Simulation summary

1. LaPd$_{6}$Sn$_{4}$ (P$\bar{6}$m2, #187): DFT-r2SCAN unit cell volume 214.8 Å³, number of atoms in the cell 11
2. molybdic anhydride (P4/nmm, #129): PBEsol+U unit cell volume (Z = 2) 111.6 Å³
3. Ba2PdZn (R3m): r2SCAN+rVV10 unit cell volume (hexagonal axes, 12 atoms) 444.7 Å³, volume per atom 37.06 Å³
4. TmCo₂Ga₃ (P6/mmm, no. 191): DFT-r2SCAN unit cell volume 272.3 Å³, number of atoms in the cell 18, volume per atom 15.13 Å³
5. PbHg$_{2}$CdF$_{6}$ (P4/nmm, #129): DFT-r2SCAN unit cell volume (Z = 2) 325.2 Å³
6. TiNb2VN4 (Pmm2): r2SCAN+SOC unit cell volume 78.86 Å³, number of formula units Z 1
7. LiLaSbAs (P4/nmm, #129): r2SCAN+rVV10 unit cell volume (8 atoms) 190.2 Å³, volume per atom 23.77 Å³
8. tetragonal TiRh: SevenNet-0 (machine-learned potential) unit cell volume 30.11 Å³, number of atoms in the cell 2, volume per atom 15.05 Å³
9. strontium nickelate (P6$_{3}$mc, #186): DFT-r2SCAN unit cell volume (Z = 2) 120.1 Å³
10. M'-LuTaO4 (P2/c): r2SCANh unit cell volume 142.2 Å³, number of formula units Z 2
11. MgCdSSe (P3m1, #156): DFT-PBEsol unit cell volume 304.6 Å³, number of formula units Z 3
12. CuPt-type InGaAs$_{2}$: DFT-PBEsol unit cell volume (hexagonal axes) 306.3 Å³, number of formula units Z 3
13. Ag$_{2}$Ga$_{2}$Te$_{3}$Se (Fmm2, #42): DFT-r2SCAN unit cell volume 932.3 Å³, number of formula units Z 4
14. BaSrBi$_{6}$ (P4/mmm, #123): DFT-PBE unit cell volume 270.0 Å³, number of formula units Z 1
15. Bi$_{2}$InSbS$_{6}$ (Cm, #8): r2SCAN+D3(BJ) unit cell volume 495.0 Å³, number of atoms in the cell 20
16. CsLuSeTe (Pmm2, #25): DFT (LDA) unit cell volume 171.9 Å³, number of atoms in the cell 4